Computed values

r²SCAN run on Sr3Al2O6 (space group I4/mmm) finished: depth of the in-gap state of the self-trapped hole = 0.96 eV, self-trapped hole (STH) binding energy = 0.256 eV
r²SCAN run on CaLaAl3O7 (space group P21) finished: depth of the in-gap state of the self-trapped hole = 2.59 eV, self-trapped hole (STH) binding energy = 1.099 eV
r²SCAN run on high-temperature clinoenstatite (MgSiO3) (space group C2/c) finished: depth of the in-gap state of the self-trapped hole = 2.34 eV, self-trapped hole (STH) binding energy = 0.915 eV